Calculated properties

| Formula | Symmetry | Method | Result |
|---|---|---|---|
| rhombohedral MgMn<sub>5</sub>O<sub>7</sub>F | R3m, rhombohedral | r2SCAN+U | m<sub>e</sub>* in the ab plane 2.0 m_0; conduction-band effective mass along c 48 m_0 |
| orthorhombic Y<sub>4</sub>O<sub>4</sub>Te<sub>3</sub> | Amm2, orthorhombic | r²SCAN | conduction-band effective mass along a 0.10 m_0; electron mass parallel to the b-axis 2.4 m_0; conduction-band effective mass along c 8.7 m_0 |
| tetragonal LiBa<sub>4</sub>CuO<sub>4</sub>(CO<sub>3</sub>)<sub>2</sub> | I-42m, tetragonal | r²SCAN | m<sub>e</sub>* in the ab plane 1.5 m_0 |
| monoclinic Cs<sub>2</sub>ReI<sub>4</sub>Br<sub>2</sub> | C2/m, monoclinic | r2SCAN+rVV10 | effective electron mass at 22° to the [101] direction 4.7 m_0; electron mass parallel to the b-axis 6.4 m_0; effective electron mass at 16° to the [10−1] direction 22 m_0 |
| orthorhombic Tl<sub>2</sub>AlF<sub>5</sub> | Cmcm, orthorhombic | r²SCAN | electron mass parallel to the b-axis 0.65 m_0; conduction-band effective mass along a 0.65 m_0; conduction-band effective mass along c 1.1 m_0 |
| hexagonal neptunium tribromide | P6<sub>3</sub>/m, hexagonal | r2SCAN+rVV10 | conduction-band effective mass along c 45 m_0 |
| monoclinic Cu<sub>2</sub>CdTe<sub>3</sub>O<sub>8</sub>Cl<sub>2</sub> | P2/c, monoclinic | r2SCAN+rVV10 | effective electron mass at 6° to the [101] direction 8.9 m_0; effective electron mass at 2° to the [10−1] direction 15 m_0; electron mass parallel to the b-axis 45 m_0 |
| monoclinic Ga<sub>2</sub>Si<sub>2</sub>O<sub>7</sub> | P2<sub>1</sub>/c, monoclinic | r²SCAN | effective electron mass at 9° to the ab-plane normal 0.39 m_0; electron mass parallel to the b-axis 0.40 m_0; electron m* at 9° relative to the a axis 0.45 m_0 |